crystal	symmetry	system	method	work function [eV]
Zr4NbC5 (101)	I4/mmm	terminated by a half-occupied layer of Zr, with C, Zr, C, Zr, C and Nb beneath	DFT (r2SCAN)	3.04
CsN2 (121)	Immm	-	DFT (r2SCAN)	1.67
RuIn3 (111)	P42/mnm	terminated by a half-occupied layer of In, with In beneath	DFT (r2SCAN)	4.08
La3Sn (100)	Pm-3m	terminated by 2 La, with LaSn beneath	DFT (r2SCAN)	3.32
LuZrSn (001)	P4/nmm	-	DFT (r2SCAN)	3.31
NbNi4Al5 (110)	P4/mmm	thickness t = 8.1 Å	HISS+SOC	4.69
BaAu5 (10-10)	P6/mmm	BaAu-terminated, with Au beneath	DFT (r2SCAN)	3.10
NdCr4Al8 (100)	I4/mmm	Al-terminated, with Al and 4 Cr beneath	DFT (r2SCAN)	4.56
ZrRh3B (111)	Pm-3m	B-terminated, with ZrRh3 beneath	DFT (r2SCAN)	4.79
InBi (102)	P4/nmm	-	r2SCAN+rVV10	4.23
HfVMo (010)	Imma	-	DFT (r2SCAN)	3.86
La3Ir2 (11-26)	R-3	La3Ir-terminated, with La3Ir4 beneath	DFT (r2SCAN)	2.62
TiFeSi2 (021)	Pbam	-	DFT (r2SCAN)	4.57
Sr2IrPd3Sn4 (100)	P-4m2	SrIrPdSn2-terminated, with SrPd2Sn2 beneath	DFT (r2SCAN)	3.85
CaIn (001)	I4/mmm	terminated by a half-occupied layer of Ca, with Ca beneath	DFT (r2SCAN)	2.66
ScPd	Pm-3m	(111) surface, ending in half a plane of Pd over Sc	DFT (r2SCAN)	3.42
Ta5Si3N (10-12)	P63/mcm	-	DFT (r2SCAN)	4.05
Nb2Ni7	C2/m	(010) surface, no spin	DFT (r2SCAN)	4.47
Ni2Se3 (10-11)	R-3c	thickness t = 7.5 Å	DFT (LDA)	5.50
Nb2Sn3	Cmce	(001) surface, 14.2 Å film	HISS	4.35
Y2PtGe (11-2)	P21/m	-	DFT (PBEsol)	3.77
HfTiMoCo (110)	F-43m	thickness t = 6.6 Å	DFT (LDA)	4.18
Nb5Al (010)	Cmmm	thickness t = 20.4 Å	rev-vdW-DF2	4.95
orthorhombic perovskite CaVO3 (121)	-	-	DFT (r2SCAN)	4.15
LiCa2InGe2 (101)	Pnma	Li-terminated, with LiGe beneath	DFT (r2SCAN)	3.47
FeRu (221)	Pm-3m	-	DFT (r2SCAN)	4.40
Pd3Zn	Pm-3m	(111) surface	DFT (r2SCAN)	4.94
ZrAuGa (10-10)	P-6m2	terminated by a half-occupied layer of Au, with Ga beneath	DFT (r2SCAN)	4.31
TiPt2Cu (110)	P4/mmm	thickness t = 11.4 Å	DFT (PBEsol)	4.85
InCr2Se4	Fd-3m	(111) surface, ending in In over 3 Se	DFT (r2SCAN)	5.03
Zr2Au2In	P4/mbm	(201) surface, ending in Au over Zr	DFT (r2SCAN)	4.04
LiY2Si2 (301)	P4/mbm	-	DFT (r2SCAN)	3.46